formula, symmetry, case, functional, remark, result, measured
ordered In₀.₂₅Al₀.₇₅P₀.₇₅Sb₀.₂₅, No. 160, -, r2SCAN+D4+SOC, -, mh* (harmonic average over directions) 0.265 m_e, -
AlAgSiTe₂Se₂, No. 5, -, r2SCAN+D4, doubtful, mh* (harmonic average over directions) 0.830 m_e, -
HgLi₂SiS₂Se₂, No. 39, -, DFT-r2SCAN, -, mh* (harmonic average over directions) 0.693 m_e; total-energy difference E − E(ordered Fmm2) 5.436 meV/atom, -
CsKCeI5Br, Cm, 2 + 2 superlattice, DFT-PBEsol, -, mh* (harmonic average over directions) 1.249 m_e, -
LaSrAsSe, No. 5, -, DFT-r2SCAN, -, mh* (harmonic average over directions) 0.413 m_e; total-energy difference E − E(ordered R3m) 9.161 meV/atom, -
TiP₂O₆F₂, No. 147, -, r2SCAN+D3(BJ), doubtful, mh* (harmonic average over directions) 3.669 m_e, -
GaMn₂LiO₄, No. 121, -, HISS, not the ground state, mh* (harmonic average over directions) 1.401 m_e; maximum site-projected spin moment 4.295 μB, -
Cs2TaOCl5, I4mm, -, r2SCAN+D3(BJ), -, mh* (harmonic average over directions) 1.831 m_e, -
Li4OBr2, I4/mmm, +1% biaxial strain in the (110) plane, DFT-r2SCAN, -, mh* (harmonic average over directions) 2.614 m_e; mean in-plane stress σ∥ (positive = tensile) 0.812 GPa, -
GaIn₂Ag₃Te₆, No. 5, -, r2SCAN+D3(BJ)-ATM, doubtful: the gap is so narrow that the bands may be inverted, mh* (harmonic average over directions) 0.107 m_e, -
ilmenite-type MgGeO₃, No. 148, -0.5% [11̄00] uniaxial strain, DFT-PBEsol, doubtful, mh* (harmonic average over directions) 1.835 m_e, -
ThMgI₂Br₄, No. 12, -, r2SCAN+rVV10, -, mh* (harmonic average over directions) 1.821 m_e, -
ordered Sr₀.₅Ca₀.₅Y₂O₄, No. 216, "biaxial ε∥ = -2.4%, (001) plane", DFT-PBEsol, -, mh* (harmonic average over directions) 1.490 m_e; strain-induced change in total energy 8.123 meV/atom; mean in-plane stress σ∥ (positive = tensile) -3.364 GPa, -
Hg₂MgTe₃, No. 9, -, DFT-PBEsol, doubtful: the gap is so narrow that the bands may be inverted, mh* (harmonic average over directions) 0.073 m_e, -
C₉H₁₀P₂, No. 4, -, SCAN+rVV10, -, mh* (harmonic average over directions) 5.703 m_e, -
Ag2ZnSiTe4, I-4, on the lattice of Na2ZnSiTe4, DFT-r2SCAN, -, mh* (harmonic average over directions) 0.228 m_e, -
ordered Mg₀.₅Zn₀.₅S, No. 156, "SL with (m, n) = (2, 2)", HISS, -, mh* (harmonic average over directions) 0.592 m_e; arithmetic mean of the Voigt and Reuss shear moduli 27.35 GPa; Hill-averaged Young's modulus 72.63 GPa; ν_VRH 0.328; isotropic aggregate VP 5.931 km/s; transverse sound velocity vt of the polycrystalline aggregate 3.001 km/s, -
wurtzite CdS, P63mc, +2% biaxial strain in the (10-10) plane, DFT-PBEsol, -, mh* (harmonic average over directions) 0.313 m_e; strain-induced change in total energy 4.558 meV/atom; mean in-plane stress σ∥ (positive = tensile) 1.621 GPa, "unstrained CdS (wurtzite, P63mc): hole mass = 0.8 m_e"
Al₂BaPo₄, No. 97, -, DFT-r2SCAN, -, mh* (harmonic average over directions) 0.263 m_e, -
ordered AgCl₀.₅I₀.₂₅Br₀.₂₅, No. 40, -, DFT-PBEsol, -, mh* (harmonic average over directions) 0.523 m_e; total-energy difference E − E(ordered I4̄) 7.253 meV/atom, -
Ca5P8, C2/m, +1% biaxial strain in the (001) plane, DFT-PBEsol, -, mh* (harmonic average over directions) 0.590 m_e; strain-induced change in total energy 1.514 meV/atom; mean in-plane stress σ∥ (positive = tensile) 1.167 GPa, -
Y2Si2O7, Fd-3m, +1% uniaxial strain along [110], mTASK, doubtful, mh* (harmonic average over directions) 1.585 m_e, -
ScOCl, No. 59, "2D slab, 1L nanosheet", rVV10, doubtful: two programs disagree under rVV10, mh* (harmonic average over directions) 1.910 m_e, -
ordered Ba₀.₂₅Sr₀.₇₅Se₀.₂₅Te₀.₇₅, No. 38, "+2% biaxial strain in (010), no Poisson relaxation", mTASK, -, mh* (harmonic average over directions) 0.575 m_e, -
P2S3, Pnma, -, r2SCAN+D3(BJ), -, mh* (harmonic average over directions) 0.619 m_e, -
Pb5CdSn2Se8, Cm, -, DFT (LDA), -, mh* (harmonic average over directions) 0.241 m_e, -
Rb₂IBrF₂, No. 63, -, AM05, -, mh* (harmonic average over directions) 1.712 m_e, -
ordered CdSe₀.₇₅Te₀.₂₅, No. 8, "biaxial ε∥ = +1.2%, (100) plane", vdW-DF-cx, -, mh* (harmonic average over directions) 0.188 m_e; strain-induced change in total energy 1.931 meV/atom; mean in-plane stress σ∥ (positive = tensile) 0.829 GPa, -
eriochalcite (H₄CuO₂Cl₂), -, under 5 GPa, r2SCAN+rVV10, doubtful, mh* (harmonic average over directions) 3.145 m_e, -
CdMn2ZrO6, R3, -, DFT-r2SCAN, -, mh* (harmonic average over directions) 0.637 m_e; maximum site-projected spin moment 4.087 μB, -
MgHg2Zn2Se5, R3m, -, MS0, doubtful: the gap is so narrow that the bands may be inverted, mh* (harmonic average over directions) 0.119 m_e, -
Ga₁₁ScGe₆O₃₀, No. 1, -, r2SCAN+rVV10, doubtful, mh* (harmonic average over directions) 2.118 m_e, -